NiAlTe (R3m); r2SCAN+rVV10; CIE L* 70; a* coordinate in CIELAB color space 6; b* value 1; CIE 1976 a,b chroma 6